{"formula": "Po2Te", "sg": "P-3m1", "xc": "r2SCAN", "total magnetic moment per formula unit [μB]": 0.00}
{"formula": "ScCr(BO3)2", "sg": "R-3", "xc": "r²SCAN+U", "total magnetic moment per formula unit [μB]": 3.0}